DFT results

Task: estimate the DFT-r2SCAN result for Pt3La6Te in P21/m, no. 11.
Answer: average QTAIM atomic volume of La 27.2 Å^3, average QTAIM atomic volume of Pt 37.3 Å^3 and average QTAIM atomic volume of Te 45.0 Å^3

Task: estimate the DFT-r2SCAN result for Ca2LiSi3 in Pnnm, no. 58.
Answer: average QTAIM atomic volume of Li 3.8 Å^3, average QTAIM atomic volume of Ca 14.7 Å^3 and average QTAIM atomic volume of Si 31.9 Å^3

Q: What does DFT-r2SCAN give for SnAl2S4 in Cccm, no. 66?
A: The average QTAIM atomic volume of Al is 5.1 Å^3, the average QTAIM atomic volume of Sn is 23.5 Å^3 and the average QTAIM atomic volume of S is 30.9 Å^3.

Task: estimate the r2SCAN+rVV10 result for YGa3Br6 in P21/c.
Answer: average QTAIM atomic volume of Y 14.8 Å^3, average QTAIM atomic volume of Ga 24.0 Å^3 and average QTAIM atomic volume of Br 36.9 Å^3

Task: estimate the r2SCAN+U result for MnZn2SrF8 in I-4, no. 82.
Answer: average QTAIM atomic volume of Sr 15.4 Å^3, average QTAIM atomic volume of Zn 9.9 Å^3, average QTAIM atomic volume of Mn 10.0 Å^3 and average QTAIM atomic volume of F 13.7 Å^3

Q: What does DFT-r2SCAN give for YNi3Ga2 in Cmmm?
A: The average QTAIM atomic volume of Y is 14.8 Å^3, the average QTAIM atomic volume of Ni is 14.0 Å^3 and the average QTAIM atomic volume of Ga is 15.3 Å^3.

Q: What does r2SCAN+U give for Ni2As2O7 in P1, no. 1?
A: The average QTAIM atomic volume of Ni is 9.4 Å^3, the average QTAIM atomic volume of As is 7.3 Å^3 and the average QTAIM atomic volume of O is 13.3 Å^3.

Q: What does DFT-r2SCAN give for InPd3Ba4 in Pmm2, no. 25?
A: The average QTAIM atomic volume of Ba is 31.4 Å^3, the average QTAIM atomic volume of Pd is 34.6 Å^3 and the average QTAIM atomic volume of In is 38.2 Å^3.

Q: What does r2SCAN+U give for PuSrCsCl6 in P-31c, no. 163?
A: The average QTAIM atomic volume of Cs is 40.6 Å^3, the average QTAIM atomic volume of Sr is 19.2 Å^3, the average QTAIM atomic volume of Pu is 20.7 Å^3 and the average QTAIM atomic volume of Cl is 37.4 Å^3.

Task: estimate the DFT-r2SCAN result for MnPd5Sn in P4/mmm.
Answer: average QTAIM atomic volume of Mn 11.0 Å^3, average QTAIM atomic volume of Pd 17.6 Å^3 and average QTAIM atomic volume of Sn 17.3 Å^3

Task: estimate the r2SCAN+rVV10 result for InPb2NaI6 in R3, no. 146.
Answer: average QTAIM atomic volume of Na 10.3 Å^3, average QTAIM atomic volume of Pb 27.0 Å^3, average QTAIM atomic volume of In 32.0 Å^3 and average QTAIM atomic volume of I 53.3 Å^3

Q: What does DFT-r2SCAN give for Ga2PdRuLi4 in P-4m2, no. 115?
A: The average QTAIM atomic volume of Li is 3.3 Å^3, the average QTAIM atomic volume of Ru is 27.0 Å^3, the average QTAIM atomic volume of Pd is 27.1 Å^3 and the average QTAIM atomic volume of Ga is 20.3 Å^3.

Task: estimate the DFT-r2SCAN result for CuNi2Mg in I4/mmm, no. 139.
Answer: average QTAIM atomic volume of Mg 4.9 Å^3, average QTAIM atomic volume of Ni 14.7 Å^3 and average QTAIM atomic volume of Cu 13.8 Å^3

Q: What does DFT-r2SCAN give for Ca2Pt4ZnGa3 in P-4m2?
A: The average QTAIM atomic volume of Ca is 13.4 Å^3, the average QTAIM atomic volume of Pt is 25.0 Å^3, the average QTAIM atomic volume of Zn is 13.7 Å^3 and the average QTAIM atomic volume of Ga is 14.6 Å^3.

Q: What does r2SCAN+rVV10 give for Bi3Mg2Ba2 in C2/m, no. 12?
A: The average QTAIM atomic volume of Ba is 30.3 Å^3, the average QTAIM atomic volume of Mg is 8.9 Å^3 and the average QTAIM atomic volume of Bi is 57.3 Å^3.

Task: estimate the r2SCAN+rVV10 result for SnSrGe2S6 in C2/c, no. 15.
Answer: average QTAIM atomic volume of Sr 18.3 Å^3, average QTAIM atomic volume of Sn 24.6 Å^3, average QTAIM atomic volume of Ge 13.5 Å^3 and average QTAIM atomic volume of S 30.2 Å^3

Task: estimate the DFT-r2SCAN result for AcCsF4 in P4/mmm, no. 123.
Answer: average QTAIM atomic volume of Cs 34.4 Å^3, average QTAIM atomic volume of Ac 21.7 Å^3 and average QTAIM atomic volume of F 16.4 Å^3

Q: What does DFT-r2SCAN give for Cr4TiZr in P-3m1, no. 164?
A: The average QTAIM atomic volume of Zr is 14.4 Å^3, the average QTAIM atomic volume of Ti is 10.9 Å^3 and the average QTAIM atomic volume of Cr is 15.3 Å^3.

Q: What does DFT-r2SCAN give for YSiBO5 in P31, no. 144?
A: The average QTAIM atomic volume of Y is 12.4 Å^3, the average QTAIM atomic volume of Si is 2.8 Å^3, the average QTAIM atomic volume of B is 1.1 Å^3 and the average QTAIM atomic volume of O is 13.5 Å^3.

Q: What does r2SCAN+rVV10 give for KEuGeSe4 in P21/m?
A: The average QTAIM atomic volume of K is 21.5 Å^3, the average QTAIM atomic volume of Eu is 19.6 Å^3, the average QTAIM atomic volume of Ge is 14.9 Å^3 and the average QTAIM atomic volume of Se is 35.2 Å^3.

Task: estimate the DFT-r2SCAN result for RuCoCaB2 in I-4m2, no. 119.
Answer: average QTAIM atomic volume of Ca 13.7 Å^3, average QTAIM atomic volume of Co 13.1 Å^3, average QTAIM atomic volume of Ru 18.3 Å^3 and average QTAIM atomic volume of B 12.5 Å^3

Q: What does r2SCAN+U give for IrSnFeO6 in P-31c, no. 163?
A: The average QTAIM atomic volume of Fe is 8.1 Å^3, the average QTAIM atomic volume of Sn is 9.9 Å^3, the average QTAIM atomic volume of Ir is 11.2 Å^3 and the average QTAIM atomic volume of O is 11.7 Å^3.

Task: estimate the DFT-r2SCAN result for NbZrBiO6 in P-31c, no. 163.
Answer: average QTAIM atomic volume of Bi 18.0 Å^3, average QTAIM atomic volume of Zr 10.1 Å^3, average QTAIM atomic volume of Nb 9.0 Å^3 and average QTAIM atomic volume of O 14.5 Å^3

Q: What does DFT-r2SCAN give for In3Y9C2 in P-3m1, no. 164?
A: The average QTAIM atomic volume of Y is 19.0 Å^3, the average QTAIM atomic volume of In is 46.7 Å^3 and the average QTAIM atomic volume of C is 19.1 Å^3.

Task: estimate the DFT-r2SCAN result for Ca12MgAg5 in Immm.
Answer: average QTAIM atomic volume of Ca 20.9 Å^3, average QTAIM atomic volume of Mg 78.6 Å^3 and average QTAIM atomic volume of Ag 49.8 Å^3

Task: estimate the DFT-r2SCAN result for AlAgSr in P21/c, no. 14.
Answer: average QTAIM atomic volume of Sr 21.0 Å^3, average QTAIM atomic volume of Ag 33.5 Å^3 and average QTAIM atomic volume of Al 23.1 Å^3

Task: estimate the r2SCAN+rVV10 result for PbIn2SnCl6 in R3.
Answer: average QTAIM atomic volume of Pb 25.2 Å^3, average QTAIM atomic volume of In 30.3 Å^3, average QTAIM atomic volume of Sn 23.9 Å^3 and average QTAIM atomic volume of Cl 30.3 Å^3

Q: What does DFT-r2SCAN give for ZrVRu in Imma?
A: The average QTAIM atomic volume of Zr is 14.4 Å^3, the average QTAIM atomic volume of V is 12.9 Å^3 and the average QTAIM atomic volume of Ru is 21.6 Å^3.

Q: What does DFT-r2SCAN give for RaZn2Si2O7 in Cmcm?
A: The average QTAIM atomic volume of Ra is 30.1 Å^3, the average QTAIM atomic volume of Zn is 10.5 Å^3, the average QTAIM atomic volume of Si is 2.9 Å^3 and the average QTAIM atomic volume of O is 16.4 Å^3.

Task: estimate the DFT-r2SCAN result for GaY3O in Cmcm, no. 63.
Answer: average QTAIM atomic volume of Y 18.9 Å^3, average QTAIM atomic volume of Ga 34.8 Å^3 and average QTAIM atomic volume of O 13.9 Å^3

Task: estimate the r2SCAN+U result for CsMnGaF6 in Imma.
Answer: average QTAIM atomic volume of Cs 38.5 Å^3, average QTAIM atomic volume of Mn 9.9 Å^3, average QTAIM atomic volume of Ga 6.4 Å^3 and average QTAIM atomic volume of F 15.0 Å^3

Q: What does DFT-r2SCAN give for IrMgSi2 in Cmcm, no. 63?
A: The average QTAIM atomic volume of Mg is 5.6 Å^3, the average QTAIM atomic volume of Ir is 25.5 Å^3 and the average QTAIM atomic volume of Si is 15.0 Å^3.